Calculated properties

DFT-r2SCAN run on cubic La₃FeSn (Pm-3m, no. 221) finished: net moment = 0.0 μB/atom
r²SCAN+rVV10 run on orthorhombic HgCdTe₂ (Pna2₁, no. 33), (2 1 0) face finished: surface ionization energy = 5.4 eV
r²SCAN+U run on trigonal Sr₃Mn₂TiO₉ (P-3m1, no. 164) finished: vibrational free energy (50 K) = 62 meV/atom, vibrational free energy (100 K) = 61 meV/atom, vibrational free energy (200 K) = 52 meV/atom, vibrational free energy (298 K) = 36 meV/atom, vibrational free energy (600 K) = -52 meV/atom, vibrational free energy (1000 K) = -224 meV/atom
DFT-r2SCAN run on rhombohedral thallium hexafluorophosphate (R-3m, no. 166) finished: electrons per atom (filled shells, F 2p) = 5.5, band centre from the valence band top (filled shells, F 2p) = -3.12 eV
DFT-r2SCAN run on tetragonal TlYV₂O₈ (I-4m2, no. 119) finished: volume = 13 Å³/atom
DFT-HSE06 run on orthorhombic CrGe₂O₆ (Fdd2, no. 43) finished: band gap by HSE06 = 1.69 eV
DFT-r2SCAN run on monoclinic La₂ReOs₂B₅ (C2, no. 5) finished: permittivity at 633 nm (ε1) = 9.6, permittivity at 633 nm (ε2) = 17
DFT-r2SCAN run on orthorhombic BaWCu₂ (Pmma, no. 51) finished: calculated band gap = 0.0 eV
r²SCAN+rVV10 run on monoclinic KFeSeS (C2, no. 5) finished: effective density of valence states at 300 K = 6.9e+19 per cm³, distance to the next valence band of its spin = 0.17 eV, distance to the valence top of the other spin = 0.01 eV
r²SCAN+rVV10 run on P-3m1 MgBe₂N₂(10-11) on I-42d CuBSe₂(110), coincidence cell 2 finished: work of separation = 0.320 J/m², shortest distance across = 2.67 Å, interface dipole = 0.0298 eV
r²SCAN+rVV10 run on Ag(001) on an anti-rutile-structured Ti₂N(101) substrate finished: work of separation = 2.41 J/m², work of adhesion (at most twice the metal's surface energy) = 2.41 J/m², contact angle = 30 degrees, spacing = 2.05 Å
r²SCAN+U run on spinel cobalt manganite, at T = 600 K finished: lattice thermal conductivity within one 100 nm grain (a) = 7.2 W/(m K), lattice thermal conductivity within one 100 nm grain (b) = 7.2 W/(m K), lattice thermal conductivity within one 100 nm grain (c) = 3.7 W/(m K)